{"formula": "Mg31Zn8RuO40", "sg": "#83", "xc": "r2SCAN", "cell volume V (Z = 1) [Å³]": 752.8, "volume per atom [Å³]": 9.410}
{"formula": "Ta2SnSe4", "sg": "#44", "xc": "PET-OMat-S (machine-learned potential)", "unit-cell volume (14 atoms) [Å³]": 340.8}
{"formula": "baddeleyite-type HfO2", "xc": "r2SCAN", "volume of the unit cell [Å³]": 138.5, "number of atoms in the cell": 12, "volume per atom [Å³]": 11.54}
{"formula": "Bi2ScAlO6", "sg": "#14", "xc": "r2SCAN", "cell volume V [Å³]": 238.4, "number of atoms in the cell": 20}
{"formula": "BeAg2SiTe4", "sg": "#121", "xc": "r2SCAN", "conventional cell volume [Å³]": 451.6, "number of formula units Z": 2}
{"formula": "Na5MnO4", "sg": "#31", "xc": "PBE+U", "conventional cell volume (20 atoms) [Å³]": 281.0, "volume per atom [Å³]": 14.05}
{"formula": "Ge5Te4S", "sg": "#44", "xc": "r2SCAN+rVV10", "cell volume V [Å³]": 516.8, "number of atoms in the cell": 20}
{"formula": "V4FeSe4", "sg": "#87", "xc": "r2SCAN", "remark": "doubtful", "unit cell volume (Z = 2) [Å³]": 304.7}